DFT results

RbBiIF3 (C2/m, #12) / r²SCAN shifted to the HSE06 gap + spin-orbit coupling / onset of direct absorption at 1 per μm: 3.14 eV / computed onset above band gap: 0.10 eV / onset of direct absorption at 10 per μm: 3.43 eV / direct absorption at 589 nm: 0.00 per μm / efficiency of an ideal solar cell 0.5 μm thick by direct absorption: 3.0 %
Li3MnV(P2O7)2 (P1, #1) / r²SCAN+U shifted to the HSE06 gap / onset of direct absorption at 1 per μm: 3.46 eV / computed onset above band gap: 0.16 eV / onset of direct absorption at 10 per μm: 6.28 eV / direct absorption at 589 nm: 0.00 per μm / efficiency of an ideal solar cell 0.5 μm thick by direct absorption: 1.6 %
ammonium cobalt Tutton salt ((NH4)2Co(SO4)2·6H2O) / r²SCAN+U+rVV10 shifted to the HSE06 gap / onset of direct absorption at 1 per μm: 6.37 eV / computed onset above band gap: 1.28 eV / onset of direct absorption at 10 per μm: 8.55 eV / direct absorption at 589 nm: 0.00 per μm / efficiency of an ideal solar cell 0.5 μm thick by direct absorption: 0.0 %
Ba3HfTi2O9 (P-3m1, #164) / r²SCAN shifted to the HSE06 gap / onset of direct absorption at 1 per μm: 3.81 eV / computed onset above band gap: 0.14 eV / onset of direct absorption at 10 per μm: 4.20 eV / direct absorption at 589 nm: 0.00 per μm / efficiency of an ideal solar cell 0.5 μm thick by direct absorption: 0.2 %
InOF (Fddd) / r²SCAN shifted to the HSE06 gap / onset of direct absorption at 1 per μm: 3.44 eV / computed onset above band gap: 0.32 eV / onset of direct absorption at 10 per μm: 4.85 eV / direct absorption at 589 nm: 0.00 per μm / efficiency of an ideal solar cell 0.5 μm thick by direct absorption: 2.0 %
K2PaTaO6 (P4mm, #99) / r²SCAN shifted to the HSE06 gap / onset of direct absorption at 1 per μm: 5.30 eV / computed onset above band gap: 0.36 eV / onset of direct absorption at 10 per μm: 5.45 eV / direct absorption at 589 nm: 0.00 per μm / efficiency of an ideal solar cell 0.5 μm thick by direct absorption: 0.0 %
Ti(H2PO4)(PO4) (P21/c) / r²SCAN+rVV10 shifted to the HSE06 gap / onset of direct absorption at 1 per μm: 4.73 eV / computed onset above band gap: 0.11 eV / onset of direct absorption at 10 per μm: 4.88 eV / direct absorption at 589 nm: 0.00 per μm / efficiency of an ideal solar cell 0.5 μm thick by direct absorption: 0.0 %
Li2PbMgCl6 (R3, #146) / r²SCAN shifted to the HSE06 gap / onset of direct absorption at 1 per μm: 5.20 eV / computed onset above band gap: 0.03 eV / onset of direct absorption at 10 per μm: 5.45 eV / direct absorption at 589 nm: 0.00 per μm / efficiency of an ideal solar cell 0.5 μm thick by direct absorption: 0.0 %
MgHfF6 (R-3, #148) / r²SCAN shifted to the HSE06 gap / onset of direct absorption at 1 per μm: 10.01 eV / computed onset above band gap: 0.11 eV / onset of direct absorption at 10 per μm: 10.12 eV / direct absorption at 589 nm: 0.00 per μm / efficiency of an ideal solar cell 0.5 μm thick by direct absorption: 0.0 %
GaSBr (Pca21, #29) / r²SCAN+rVV10 shifted to the HSE06 gap / onset of direct absorption at 1 per μm: 3.90 eV / computed onset above band gap: 0.04 eV / onset of direct absorption at 10 per μm: 4.42 eV / direct absorption at 589 nm: 0.00 per μm / efficiency of an ideal solar cell 0.5 μm thick by direct absorption: 0.1 %
C14H20Co3N22O10 (P-1, #2) / r²SCAN+rVV10 shifted to the HSE06 gap / onset of direct absorption at 1 per μm: 4.14 eV / computed onset above band gap: 0.37 eV / onset of direct absorption at 10 per μm: 5.06 eV / direct absorption at 589 nm: 0.00 per μm / efficiency of an ideal solar cell 0.5 μm thick by direct absorption: 0.0 %
Rb2CuCl3F (Amm2, #38) / r²SCAN+rVV10 shifted to the HSE06 gap / onset of direct absorption at 1 per μm: 3.36 eV / computed onset above band gap: 0.10 eV / onset of direct absorption at 10 per μm: 3.36 eV / direct absorption at 589 nm: 0.00 per μm / efficiency of an ideal solar cell 0.5 μm thick by direct absorption: 0.6 %
YScO2S (P4mm, #99) / r²SCAN shifted to the HSE06 gap / onset of direct absorption at 1 per μm: 5.12 eV / computed onset above band gap: 0.72 eV / onset of direct absorption at 10 per μm: 5.31 eV / direct absorption at 589 nm: 0.00 per μm / efficiency of an ideal solar cell 0.5 μm thick by direct absorption: 0.0 %
Sr2PtCl8 (C2/m, #12) / r²SCAN+rVV10 shifted to the HSE06 gap / onset of direct absorption at 1 per μm: 3.36 eV / computed onset above band gap: 0.40 eV / onset of direct absorption at 10 per μm: 3.66 eV / direct absorption at 589 nm: 0.00 per μm / efficiency of an ideal solar cell 0.5 μm thick by direct absorption: 1.9 %
α-MoO3 (Pnma) / r²SCAN+rVV10 shifted to the HSE06 gap / onset of direct absorption at 1 per μm: 4.29 eV / computed onset above band gap: 1.01 eV / onset of direct absorption at 10 per μm: 4.42 eV / direct absorption at 589 nm: 0.00 per μm / efficiency of an ideal solar cell 0.5 μm thick by direct absorption: 0.0 %
PtO2 (R-3m) / r²SCAN+rVV10 shifted to the HSE06 gap / onset of direct absorption at 1 per μm: 3.62 eV / computed onset above band gap: 0.49 eV / onset of direct absorption at 10 per μm: 3.98 eV / direct absorption at 589 nm: 0.00 per μm / efficiency of an ideal solar cell 0.5 μm thick by direct absorption: 0.7 %
(NH4)2CrF6 (P-3m1, #164) / r²SCAN+U+rVV10 shifted to the HSE06 gap / onset of direct absorption at 1 per μm: 4.94 eV / computed onset above band gap: 1.78 eV / onset of direct absorption at 10 per μm: 5.04 eV / direct absorption at 589 nm: 0.00 per μm / efficiency of an ideal solar cell 0.5 μm thick by direct absorption: 1.0 %
BaCoOS (Cmcm, #63) / r²SCAN shifted to the HSE06 gap / onset of direct absorption at 1 per μm: 3.33 eV / computed onset above band gap: 0.21 eV / onset of direct absorption at 10 per μm: 3.53 eV / direct absorption at 589 nm: 0.00 per μm / efficiency of an ideal solar cell 0.5 μm thick by direct absorption: 2.1 %
Na2HfBr6 (P-31m) / r²SCAN+rVV10 shifted to the HSE06 gap / onset of direct absorption at 1 per μm: 4.47 eV / computed onset above band gap: 0.06 eV / onset of direct absorption at 10 per μm: 4.67 eV / direct absorption at 589 nm: 0.00 per μm / efficiency of an ideal solar cell 0.5 μm thick by direct absorption: 0.0 %
double perovskite Ca2CrSbO6 / r²SCAN+U shifted to the HSE06 gap / onset of direct absorption at 1 per μm: 4.10 eV / computed onset above band gap: 0.51 eV / onset of direct absorption at 10 per μm: 5.46 eV / direct absorption at 589 nm: 0.00 per μm / efficiency of an ideal solar cell 0.5 μm thick by direct absorption: 0.1 %